monoclinic Sr2PdZnN (space group P2_1/m, monoclinic) was studied in r2SCAN (remark: metallic, and in good metals electrons carry most of the heat), where its bulk over shear modulus equals 2.83, its longitudinal sound speed equals 3.73 km/s, its transverse sound speed equals 1.83 km/s, its mean sound speed equals 2.05 km/s, its Debye temperature equals 217 K and its minimum lattice thermal conductivity equals 0.52 W/(m K).